Computed values

Within r²SCAN+rVV10, amorphous Hf0.73Lu0.16Al0.11O1.86 (remark: a learned potential made the glass) is found to have a vibrational entropy at 300 K of 2.44 k_B per atom and a zero-point energy of 68.3 meV/atom.
Sn2WMoTe8 [P3m1] was studied in PBEsol+DMFT, where its electronic heat capacity coefficient γ equals 9.59 mJ/(mol K²).
CaZrNi10 [Pmmm] was studied in DFT (r2SCAN), where its energy above hull equals 15 meV/atom, its cohesive energy equals 4.70 eV/atom, its states at Fermi level equals 0.75 per eV per atom, its unenhanced Sommerfeld coefficient equals 21.4 mJ/(mol K²) and its density equals 7.69 g/cm³.
Ag2AlSnTe4 [I-4] was studied in r²SCAN+rVV10, where its energy above hull equals 96 meV/atom, its cohesive energy equals 3.15 eV/atom, its states at Fermi level equals 0.56 per eV per atom, its unenhanced Sommerfeld coefficient equals 10.48 mJ/(mol K²), its density equals 5.50 g/cm³ and its formation energy with spin-orbit coupling equals -0.200 eV/atom.
CoIr2 [Cm] was studied in DFT (r2SCAN), where its energy above hull equals 17 meV/atom, its cohesive energy equals 6.31 eV/atom, its states at Fermi level equals 0.83 per eV per atom, its unenhanced Sommerfeld coefficient equals 5.88 mJ/(mol K²), its density equals 18.37 g/cm³ and its formation energy with spin-orbit coupling equals 0.012 eV/atom.
Within DFT (r2SCAN), BaZnIn2Sn [I4mm] is found to have an energy above hull of 7 meV/atom, a cohesive energy of 2.80 eV/atom, a states at Fermi level of 0.21 per eV per atom, an unenhanced Sommerfeld coefficient of 2.50 mJ/(mol K²), a density of 6.58 g/cm³ and a formation energy with spin-orbit coupling of -0.486 eV/atom.
When K2PtCl4 (P4/mmm) is measured, the heat capacity is 180.2 J/(mol K) (298 K). K2PtCl4 [P4/mmm] was studied in DFT (r2SCAN), where its lowest optical phonon at the zone centre (negative if imaginary) equals 88.81 cm⁻¹, its mean linear thermal expansion coefficient at 300 K equals 38.54 10⁻⁶/K, its thermal expansion coefficient across the c axis at 300 K equals 28.86 10⁻⁶/K, its thermal expansion coefficient along the c axis at 300 K equals 57.90 10⁻⁶/K, its mean Grüneisen parameter at 300 K equals 1.328 and its heat capacity at constant pressure at 300 K equals 172.62 J/(mol K).
V3CoNi2Si3 [Amm2] (double counting: fixed, bands: pbesol, kelvin: 600) was studied in PBEsol+DMFT at 600 K with a fixed double counting, where its magnetic ions' share of the states at the poorer edge of the gap by DMFT, taken as 0 if there is no gap or a wide band sets it equals 0.00 % and its electronic heat capacity coefficient by DMFT equals 45.9 mJ/(mol K²).